Computed values

Formula	Symmetry	Functional	Unit cell volume [Å³]	Number of formula units Z
NbTaN	P3̄m1, no. 164	PET-MAD-S 1.6 (machine-learned potential)	81.11	2